Calculated properties

[r²SCAN+rVV10] rhombohedral aluminum fluoride (11-20)/monoclinic hafnium oxide (10-1) interface: separation work = 1.74 J m⁻², shortest interatomic distance across the interface = 1.78 Å, interface dipole barrier = 2.03 eV
[r²SCAN+rVV10] rhombohedral strontium cyanamide (01-12)/cubic aluminum arsenide (110) interface: separation work = 1.15 J m⁻², shortest interatomic distance across the interface = 2.04 Å, interface dipole barrier = -3.16 eV